Simulation summary

Ag5 Au1 Pd6 (Cmmm) was studied in r2SCAN, where its energy above the ground-state hull equals 15 meV/atom, its atomization energy per atom equals 3.60 eV atom⁻¹, its D(EF) equals 0.39 per eV per atom, its γ_band equals 11.0 mJ/(mol K²), its ρ_calc equals 11.87 g/cm3 and its formation energy with SOC equals -0.072 eV atom⁻¹. Be1 Co1 Pt4 (P4/mmm) was studied in r2SCAN, where its energy above the ground-state hull equals 4 meV/atom, its atomization energy per atom equals 5.57 eV atom⁻¹, its D(EF) equals 0.58 per eV per atom, its γ_band equals 8.16 mJ/(mol K²), its ρ_calc equals 17.61 g/cm3 and its formation energy with SOC equals -0.342 eV atom⁻¹. Within r2SCAN, harmonic, at constant volume, Co1 Mn9 N12 Zn2 (Fmmm) is found to have a harmonic phonon specific heat Cph at 298 K using the r2SCAN functional of 482 J/(mol K). Within r2SCAN, Ga1 Pd1 Zr1 (P-6m2) is found to have an energy above the ground-state hull of 60 meV/atom, an atomization energy per atom of 4.96 eV atom⁻¹, a D(EF) of 0.63 per eV per atom, a γ_band of 4.44 mJ/(mol K²) and a ρ_calc of 8.52 g/cm3. Within r2SCAN+U, BiCrNbO6 (Cmm2) is found to have a Cv(50 K) of 25.2 J/(mol K), a Cv(100 K) of 68.4 J/(mol K), a Cv(200 K) of 136.8 J/(mol K), a Cv(298 K) of 172.8 J/(mol K), a Cv(600 K) of 208.8 J/(mol K) and a Cv(1000 K) of 218.7 J/(mol K). Ga3O4 (C2/m) was studied in PET-MAD, harmonic, at constant volume, on a structure that the potential relaxed and DFT didn't, where its constant-volume heat capacity CV at 298 K (MLIP, harmonic approximation) equals 130.2 J/(mol K). Within r2SCAN, ordered Ta0.2Nb0.8Ir (P4/mmm) is found to have an energy above the ground-state hull of 13 meV/atom, an atomization energy per atom of 7.53 eV atom⁻¹, a D(EF) of 0.75 per eV per atom, a γ_band of 3.52 mJ/(mol K²), a ρ_calc of 15.86 g/cm3 and a formation energy with SOC of -0.599 eV atom⁻¹. Within r2SCAN, In4 La1 Mg1 Pd2 (Amm2) is found to have an energy above the ground-state hull of 42 meV/atom, an atomization energy per atom of 3.54 eV atom⁻¹, a D(EF) of 0.40 per eV per atom, a γ_band of 7.52 mJ/(mol K²) and a ρ_calc of 7.74 g/cm3. MnP-type VS (ε_biax = +1% in the (001) plane) was studied in PBEsol+DMFT, where its Sommerfeld parameter γ equals 7.100 mJ/(mol K²). Within r2SCAN, Na3Rh2US6 (C2/m) is found to have an energy above the ground-state hull of 61 meV/atom, an atomization energy per atom of 4.32 eV atom⁻¹, a D(EF) of 0.06 per eV per atom, a γ_band of 1.8 mJ/(mol K²), a ρ_calc of 5.09 g/cm3 and a formation energy with SOC of -1.206 eV atom⁻¹. Bi1 In2 Ni3 (P-6m2) was studied in PBEsol+DMFT, where its Sommerfeld parameter γ equals 6.336 mJ/(mol K²). Within PBEsol+DMFT, In1 Ni1 (Cmmm) (under 9 GPa pressure) is found to have a Sommerfeld parameter γ of 2.108 mJ/(mol K²).